Simulation summary

At the optB86b-vdW level, BiCl<sub>2</sub>Sb (space group No. 12) shows a unit-cell volume of 489.4 Å³ and a number of atoms in the cell of 16.
At the r2SCAN+rVV10 level, paraelectric ISSb shows a unit-cell volume of 361.6 Å³, a number of formula units Z of 4 and a volume per atom of 30.14 Å³.
At the PET-OMat-S (machine-learned potential) level, beta-quartz GeO<sub>2</sub> (space group No. 180) shows a unit-cell volume of 151.1 Å³ and a number of formula units Z of 3.
According to r2SCAN, AlZn<sub>3</sub>Zr<sub>2</sub> (space group No. 194) has a unit-cell volume (12 atoms) of 201.4 Å³.
At the vdW-DF-cx level, fluorite-type AuGa<sub>2</sub> shows a unit-cell volume of 228.7 Å³, a number of formula units Z of 4 and a volume per atom of 19.06 Å³.
At the r2SCAN level, Ca2Ru2O7 (space group Fd-3m) shows a unit-cell volume of 1060 Å³, a number of atoms in the cell of 88 and a volume per atom of 12.05 Å³.
At the r2SCAN level, AlNi<sub>2</sub>Y<sub>2</sub> (space group No. 71) shows a unit-cell volume (10 atoms) of 186.8 Å³.
At the PBE level, wurtzite MgS shows a unit-cell volume (4 atoms) of 92.19 Å³.